Calculated properties

Task: estimate the r²SCAN+rVV10 result for LiBO2 (P21/c).
Answer: magnetic moment 0.00 μB/formula unit

Q: What does r²SCAN+rVV10 give for rhombohedral Ce₃GeNa₃S₈ (R3̄m, #166)?
A: The magnetic moment is 1.01 μB/formula unit.

Q: What does r²SCAN+rVV10 give for monoclinic MoO₁₃Ti₄Zr (C2/m, #12)?
A: The total magnetic moment is 0.00 μB per formula unit.

Q: What does r2SCAN give for Ta4WC4 (I4/m)?
A: The total spin moment is 0.00 μB per formula unit.

Task: estimate the r²SCAN+rVV10 result for orthorhombic Hg₃S₂Te (Imm2, #44).
Answer: total spin moment 0.00 μB/formula unit

Q: What does r²SCAN+rVV10 give for orthorhombic IrNZr₃ (Cmcm, #63)?
A: The total magnetic moment per formula unit is 0.00 μB.

Task: estimate the r²SCAN+rVV10 result for monoclinic Rb₂ScSe₄U (P2/m, #10).
Answer: magnetic moment 3.00 μB per formula unit

Task: estimate the r²SCAN+U result for Na2MnO2 (C2/c).
Answer: magnetic moment 0.00 μB per formula unit

Q: What does r²SCAN+U give for rhombohedral B₂MnO₆Ti (R3̄, #148)?
A: The total spin moment is 0.00 μB/formula unit.

Task: estimate the r2SCAN result for Sc2Mg2Ru (I4/mmm).
Answer: magnetic moment 0.00 μB/formula unit

Task: estimate the PBEsol result for rhombohedral H₃Hf₅ (R3̄m, #166).
Answer: total magnetic moment 0.00 μB per formula unit

Task: estimate the HSE06 result for trigonal Al₄C₄Zr (P3̄m1, #164).
Answer: net magnetisation 0.00 μB per formula unit

Task: estimate the LDA result for vulcanite (copper monotelluride).
Answer: magnetic moment 0.00 μB per formula unit

Task: estimate the r2SCAN result for cubic C₄InZr₃ (Pm3̄m, #221).
Answer: magnetic moment 0.00 μB per formula unit

Q: What does PBEsol give for tetragonal AgCoPt₄Ru₂ (P4/mmm, #123) (remark: another spin order may be lower)?
A: The total magnetic moment is 4.00 μB/formula unit.

Q: What does r²SCAN+rVV10 give for tetragonal CdCs₂O₄Sn (I4̄, #82)?
A: The magnetic moment is 0.00 μB per formula unit.

Q: What does PBEsol+SOC give for ZrFe3Co2 (Imm2)?
A: The net magnetisation is 9.47 μB per formula unit.

Task: estimate the r²SCAN+rVV10 result for ScIn3S6 (R3).
Answer: total spin moment 0.00 μB/formula unit

Task: estimate the r²SCAN+U result for orthorhombic BiCoO₄ (Imma, #74).
Answer: total magnetic moment 0.00 μB per formula unit

Task: estimate the HSE06 result for tetragonal Cl₅K₂Ti (P4/mmm, #123) (remark: another spin order may be lower).
Answer: total spin moment per formula unit 1.00 μB

Q: What does r2SCAN give for LiMgPtAl (F-43m)?
A: The net moment m per formula unit is 0.00 μ_B.

Task: estimate the r2SCAN result for trigonal B₁₆HHf₈ (P3m1, #156).
Answer: magnetic moment 0.00 μB per formula unit

Q: What does HSE06+D3 give for tetragonal AgIn₃P₂Se₂ (P4̄m2, #115)?
A: The total spin moment per formula unit is 0.00 μB.

Q: What does HSE06 give for tetragonal AlCo₂Ni (I4̄m2, #119)?
A: The total magnetic moment is 3.71 μB per formula unit.

Task: estimate the r2SCAN result for tetragonal Mg₂SSe (I4̄2d, #122).
Answer: magnetic moment per formula unit 0.00 μB

Q: What does r2SCAN give for RbAgFeF6 (Imma)?
A: The magnetic moment is 0.00 μB per formula unit.

Q: What does BEEF-vdW give for tetragonal Mn₃Ni (P4̄m2, #115)?
A: The magnetic moment per formula unit is 0.01 μB.

Q: What does r²SCAN+rVV10 give for hexagonal As₃Co₂Nb (P6̄m2, #187) (remark: the magnetic order is undecided)?
A: The magnetic moment is 0.00 μB per formula unit.

Task: estimate the r2SCAN result for hexagonal GdLiSi (P6̄2m, #189).
Answer: net moment per formula unit 2.34 μB

Q: What does PBEsol give for orthorhombic CoMnPtV (Pmmm, #47) (remark: doubtful)?
A: The net moment m per formula unit is 1.28 μ_B.

Task: estimate the r2SCAN result for tetragonal Fe₄Ge (I4/m, #87).
Answer: magnetic moment 10.29 μB/formula unit

Q: What does r2SCAN give for orthorhombic CuHf₆N₄ (Cmcm, #63)?
A: The magnetic moment per formula unit is 0.00 μB.